First-principles data

Q: What does PBEsol+SOC give for CrFe₂Pd₂ [I4/mmm] (remark: doubtful: the result may owe much to the strain of another method's geometry)?
A: The electronic density of states near the Fermi level (within about 0.2 eV) is 1.015 states/eV per atom and the maximum atom-resolved spin moment is 2.556 Bohr magnetons.